First-principles data

With r2SCAN+SOC, we obtain for tetragonal ScZnGa5 [P4/mmm] a cell volume (7 atoms) of 123.4 Å³.
With r2SCAN+rVV10, we obtain for monoclinic SiTeSe [C2/c] a cell volume (Z = 8) of 716.2 Å³.